Simulation summary

Formula  Symmetry  System  Functional  HSE06 hole effective mass along the lightest direction [mₑ]  mh* in the heaviest direction (HSE06) [mₑ]  Assured hole DOS mass mdh calculated with the HSE06 hybrid functional [mₑ]  p-type Fermi surface complexity factor calculated with the HSE06 hybrid functional  Assured hole complexity factor calculated with the HSE06 hybrid functional  Smallest HSE06 direct gap between the top two valence bands near the band edge [eV]
Mg3Be4Te7  P21  carriers: holes  HSE06  0.41  0.92  0.56  0.9  0.9  0.03